First-principles data

With PET-MAD-S 1.6 (machine-learned potential), we obtain for BaPb3Se4 in #65 a unit cell volume (16 atoms) of 500.3 Å³.
Calculations on Au5In in #155 with r2SCAN meta-GGA yield a unit cell volume (hexagonal axes) of 325.1 Å³ and a number of formula units Z of 3.
Calculations on Ge4SSe7 in C2 with PBE+D3(BJ) (remark: doubtful: it relaxed to a cell whose proportions differ from the given one's by over 8%) yield a unit cell volume of 625.1 Å³ and a number of formula units Z of 2.
Calculations on SnSiGe2 in #156 with GFN1-xTB (tight binding) yield a unit cell volume of 103.0 Å³ and a number of atoms in the cell of 4.
Calculations on R8 Si in R-3 with DFT (PBEsol) yield a unit cell volume (hexagonal axes) of 426.0 Å³ and a number of atoms in the cell of 24.
Calculations on LiBa2CuF6 in Fm-3m with r2SCAN meta-GGA yield a unit cell volume (40 atoms) of 542.8 Å³.
With r2SCAN meta-GGA, we obtain for Y2Nb3VGe4 in #21 a unit cell volume of 379.4 Å³, a number of atoms in the cell of 20 and a volume per atom of 18.97 Å³.
Calculations on MoSb in #221 with vdW-DF-cx yield a unit cell volume (2 atoms) of 35.76 Å³.
With PET-MAD-S 1.6 (machine-learned potential), we obtain for LiZnIn2 in #166 a unit cell volume (hexagonal axes) of 246.0 Å³ and a number of atoms in the cell of 12.
With MACE-MPA-0 (machine-learned potential), we obtain for Ca2AsSb2 in #71 a unit cell volume (Z = 2) of 273.4 Å³.
With r2SCAN+rVV10, we obtain for ScNiAl in #189 a unit cell volume of 140.6 Å³ and a number of formula units Z of 3.
With RPBE, we obtain for Ag2CuSn in #156 a unit cell volume (4 atoms) of 78.36 Å³ and a volume per atom of 19.59 Å³.
With DFT (PBEsol), we obtain for Li2Ni2TeO6 in #12 (remark: not the ground state) a unit cell volume of 223.2 Å³, a number of formula units Z of 2 and a volume per atom of 10.15 Å³.
With HSE06 hybrid DFT, we obtain for Zr3In in #194 a unit cell volume of 179.3 Å³ and a number of atoms in the cell of 8.
Calculations on Ti8Nb2Os in #12 with r2SCAN meta-GGA yield a unit cell volume (Z = 2) of 371.4 Å³.
Calculations on W4GeSi7 in #38 with MACE-MPA-0 (machine-learned potential) yield a unit cell volume of 328.9 Å³, a number of formula units Z of 2 and a volume per atom of 13.71 Å³.
With PET-OMat-S (machine-learned potential), we obtain for antifluorite Na2S in #225 a unit cell volume (Z = 4) of 283.3 Å³ and a volume per atom of 23.61 Å³.
With r2SCAN meta-GGA, we obtain for Ba7EuZr2Ti6O24 in #160 a unit cell volume (hexagonal axes) of 1603 Å³ and a number of formula units Z of 3.
With DFT-LDA, we obtain for Ba2ZrS4 in I4/mmm a unit cell volume of 368.1 Å³, a number of formula units Z of 2 and a volume per atom of 26.29 Å³.
With PET-MAD-S 1.6 (machine-learned potential), we obtain for FrRb4H5 in #71 a unit cell volume (Z = 2) of 577.0 Å³ and a volume per atom of 28.85 Å³.
With DFT (PBE), we obtain for hexagonal TaB2 a unit cell volume (3 atoms) of 27.43 Å³.
Calculations on LaOCl in #129 with DFT (PBE) yield a unit cell volume of 120.0 Å³, a number of formula units Z of 2 and a volume per atom of 20.00 Å³.
Calculations on CaMoS2Cl in #119 with PET-OMat-S (machine-learned potential) yield a unit cell volume of 245.8 Å³ and a number of formula units Z of 2.
With r2SCAN meta-GGA, we obtain for HgSi6O12 in #148 a unit cell volume (hexagonal axes) of 953.6 Å³ and a number of formula units Z of 3.
With MS-B86bl, we obtain for C54-TiSi2 a unit cell volume (Z = 8) of 338.1 Å³.
With r2SCAN meta-GGA, we obtain for WSi3 in #223 a unit cell volume of 109.4 Å³, a number of atoms in the cell of 8 and a volume per atom of 13.68 Å³.
With HSE06 hybrid DFT, we obtain for CuHg2InSe4 in #8 a unit cell volume of 434.2 Å³ and a number of formula units Z of 2.
Calculations on VNiB2 in #62 with r2SCAN meta-GGA yield a unit cell volume of 137.6 Å³ and a number of formula units Z of 4.
With r2SCAN+rVV10, we obtain for La2TeBr2 in #166 a unit cell volume (hexagonal axes, Z = 3) of 512.7 Å³.
With r2SCAN meta-GGA, we obtain for CaLaMg10 in #47 a unit cell volume of 317.5 Å³ and a number of formula units Z of 1.
Calculations on hcp Ag in P63/mmc with DFT (PBE) yield a unit cell volume (2 atoms) of 35.99 Å³.
Calculations on Zn2Mn7S9 in #156 with r2SCAN meta-GGA yield a unit cell volume (18 atoms) of 376.7 Å³.